Computed values

Task: estimate the HSE06 hybrid DFT result for K3NbO2S2 in Fmm2, no. 42.
Answer: cell volume (Z = 4) 887.6 Å³

Q: What does r²SCAN+D3(BJ) give for PbH3Br in Cmc21, no. 36?
A: The cell volume (20 atoms) is 386.4 Å³.

Q: What does GGA-PBEsol give for Mg2ZrTaN4 in P2/m, no. 10?
A: The cell volume (Z = 1) is 86.05 Å³.

Task: estimate the r²SCAN+rVV10 result for Ag2PS5 in Cm, no. 8.
Answer: cell volume (Z = 2) 350.7 Å³

Q: What does GGA-PBEsol give for In3GaNAs3 in R3m, no. 160?
A: The cell volume (hexagonal axes, 24 atoms) is 573.5 Å³ and the volume per atom is 23.89 Å³.

Q: What does GGA-PBE give for lithium osmate in R-3c, no. 167?
A: The cell volume (hexagonal axes, 30 atoms) is 302.8 Å³.

Q: What does r2SCAN meta-GGA give for PdPtSi2 in Pmc21, no. 26?
A: The cell volume is 119.4 Å³ and the number of formula units Z is 2.

Task: estimate the SevenNet-0 (machine-learned potential) result for YInSe3 in R3c, no. 161.
Answer: cell volume (hexagonal axes, 30 atoms) 847.7 Å³ and volume per atom 28.26 Å³

Q: What does r2SCAN meta-GGA give for Ir4GaB3 in Pmmm, no. 47?
A: The cell volume is 96.24 Å³ and the number of formula units Z is 1.

Task: estimate the r²SCAN+rVV10 result for K2In7Bi in P-4m2, no. 115.
Answer: cell volume 308.2 Å³ and number of atoms in the cell 10

Q: What does MACE-MPA-0 (machine-learned potential) give for GeSiCSn in P3m1, no. 156?
A: The cell volume is 74.78 Å³ and the number of atoms in the cell is 4.

Task: estimate the r2SCAN meta-GGA result for CsNaAgF6 in C2.
Answer: cell volume (Z = 2) 363.2 Å³ and volume per atom 20.18 Å³

Q: What does r²SCAN+rVV10 give for RaCa2Bi2 in P-3m1, no. 164?
A: The cell volume (5 atoms) is 208.4 Å³ and the volume per atom is 41.69 Å³.

Q: What does PET-OMat-S (machine-learned potential) give for Zr3Nb2WN6 in Cmmm, no. 65?
A: The cell volume (Z = 2) is 274.7 Å³.

Task: estimate the HSE06 hybrid DFT result for KClF in I4/mmm, no. 139.
Answer: cell volume 274.5 Å³ and number of formula units Z 4

Q: What does MACE-MPA-0 (machine-learned potential) give for ScPb2NbO6 in P4/mmm, no. 123?
A: The cell volume is 139.5 Å³ and the number of formula units Z is 1.